Simulation summary

compound	space group	method	E(VB) − E(VB−1) [eV]
Ba2MgHfS5	Cmc21	r²SCAN+rVV10	0.02
C30H22F10N2O4	P-1, no. 2	r²SCAN+rVV10	0.00